DFT results

crystal, space group, theory, density-of-states mass of the electrons [mₑ], density-of-states mass of the holes [mₑ], mean hole mass [mₑ], "electrons' least distance to the next band, among the states near their edge [eV]", electron mass in the lightest direction [mₑ], electron mass in the heaviest direction [mₑ]
AlNbO4, Cmmm, "a calculation of effective masses (r2SCAN on HSE06's structure, without spin-orbit coupling)", 1.20, 1.67, 1.70, 1.65, 0.52, 2.38